{"compound": "trigonal TaSn2S4Se2", "space_group": "P3m1", "method": "rev-vdW-DF2", "volume of the conventional unit cell [Å³]": 207.4, "number of atoms in the cell": 9, "volume per atom [Å³]": 23.04}
{"compound": "tetragonal Mn4Fe10AlB4", "space_group": "P-4m2", "method": "r2SCAN meta-GGA", "volume of the unit cell [Å³]": 198.2, "number of formula units Z": 1}
{"compound": "monoclinic Os2Te3Se", "space_group": "P21", "method": "r²SCANh", "unit cell volume [Å³]": 251.8, "number of formula units Z": 2}
{"compound": "ScHf6N8", "space_group": "Fm-3m", "method": "r2SCAN meta-GGA", "volume of the conventional unit cell (Z = 4) [Å³]": 721.8}
{"compound": "cubic ZnNbF6", "space_group": "Fm-3m", "method": "optB86b-vdW", "conventional cell volume (32 atoms) [Å³]": 516.2}
{"compound": "trigonal Ta2CrGe3C6", "space_group": "P3m1", "method": "HSE06 hybrid DFT", "volume of the conventional unit cell (12 atoms) [Å³]": 152.1}
{"compound": "NaTbO2", "space_group": "R-3m", "method": "r2SCAN meta-GGA", "volume of the unit cell (hexagonal axes) [Å³]": 167.3, "number of formula units Z": 3}
{"compound": "Na5LiS6", "space_group": "Amm2", "method": "DFT (PBE)", "volume of the unit cell (Z = 2) [Å³]": 529.0}
{"compound": "tetragonal RhAg2Zn3", "space_group": "P4/mmm", "method": "r2SCAN meta-GGA", "unit cell volume (Z = 1) [Å³]": 88.82}
{"compound": "HfTi3AlN3", "space_group": "P-3m1", "method": "DFT (PBE)", "cell volume [Å³]": 192.8, "number of atoms in the cell": 16, "volume per atom [Å³]": 12.05}
{"compound": "orthorhombic Cs2Ni3P2I2", "space_group": "Fmm2", "method": "DFT (PBEsol)", "cell volume V (36 atoms) [Å³]": 1023, "volume per atom [Å³]": 28.43}
{"compound": "wurtzite GaSb", "space_group": "P63mc", "method": "r²SCAN+rVV10", "conventional cell volume (4 atoms) [Å³]": 113.8}